First-principles data

| Formula | Method | Cell volume V [Å³] | Number of formula units Z | Volume per atom [Å³] |
|---|---|---|---|---|
| β-ferric oxide | r²SCAN+U | 836.0 | 16 | 10.45 |